Calculated properties

LiVOF3 (space group No. 4)
functional: PBE+U
net magnetic moment: 1.00 μB per formula unit

WOCl4 (space group No. 79)
functional: r2SCAN+rVV10
net magnetic moment: 0.00 μB per formula unit